Ca5(AsO4)3(O2) (P6_3/m, No. 176)
functional: r²SCAN
cell volume per atom: 13.1 Å³/atom

La3Au8Sn3 (C2/m, No. 12), 119Sn Mössbauer spectrum
functional: r²SCAN
site-averaged isomer shift δIS (CaSnO3 or SnO2 reference): 1.79 mm/s

C6H7N3O2 (P2_1/c, No. 14)
functional: HSE
theoretical direct gap Eg^dir: 2.82 eV
theoretical electronic band gap Eg with SOC included: 2.77 eV

AgCdInSe3 (Cm), N on Se's site, site 2a at 0.17 0 0.9, in the growth that favours it most
functional: r2SCAN+rVV10 with HSE06 band edges
energy of defect formation with the Fermi level at the gap centre: 3.29 eV

Cu3Nb2O8 (P-1, No. 2)
functional: r²SCAN
C45: -0.8 GPa
C46: -20.3 GPa
C56: 5.6 GPa

CmOAt (P4/nmm)
functional: r2SCAN+rVV10
formation enthalpy: -2.74 eV per atom

RhIrAl4 (C2/m, No. 12)
functional: r²SCAN
density of states at the Fermi level with spin-orbit coupling: 0.19 per eV per atom
atomization energy per atom with SOC: 5.15 eV per atom

glassy In2O3-GeO2-MgO (32.4 mol% GeO2 and 26.8 mol% MgO, balance In2O3)
functional: r2SCAN+rVV10
remark: a learned potential made the glass
site-averaged Ge Born charge: 3.41 e
site-averaged In Born charge: 3.22 e
site-averaged Mg Born charge: 2.11 e
site-averaged O Born charge: -2.01 e

C11H20N2O4 (P-1, No. 2)
functional: r2SCAN+rVV10
cell volume per atom: 7.3 Å³/atom

Pd6AgAu5 (Cmmm, No. 65)
functional: r²SCAN
unscreened plasma frequency: 5.41 eV
rms Fermi velocity ⟨v_F²⟩^(1/2): 5.52 ×10⁵ m/s
resistivity–mean free path product (ρλ): 11.5 ×10⁻¹⁶ Ω m²
lowest Drude plasma frequency: 5.17 eV
largest intraband plasma frequency: 5.66 eV
resistivity × MFP along the best axis: 11.2 ×10⁻¹⁶ Ω m²

NaEu(SO4)2 (P2_1/m, No. 11)
functional: r²SCAN
hull distance: 0.0 meV atom⁻¹
atomization energy per atom: 4.75 eV per atom
crystal density: 3.89 g/cm³

BaTm2O4 (Cmcm, No. 63)
functional: r²SCAN
crystal density: 8.47 g/cm³
formation energy ΔEcp relative to the most competing phases: 48 meV atom⁻¹

ZnScGaO4 (R3m, No. 160)
functional: r²SCAN
vibrational free energy F_vib at T = 50 K: 67 meV atom⁻¹
vibrational free energy F_vib at T = 100 K: 66 meV atom⁻¹
vibrational free energy F_vib at T = 200 K: 58 meV atom⁻¹
vibrational free energy F_vib at T = 298 K: 42 meV atom⁻¹
vibrational free energy F_vib at T = 600 K: -40 meV atom⁻¹
vibrational free energy F_vib at T = 1000 K: -205 meV atom⁻¹

Ba4Zn3HgAs4 (P1, No. 1), on the lattice of Ca4Zn3HgAs4
functional: r²SCAN
minimum optical phonon frequency ω_min at the Γ point (imaginary modes negative): 39.39 1/cm

Ba4ZrTi3O12 (I4mm, No. 107)
functional: r²SCAN
cell volume per atom: 13.4 Å³/atom

SrMnS2 (Cmcm)
functional: HSE
theoretical direct gap Eg^dir: 3.18 eV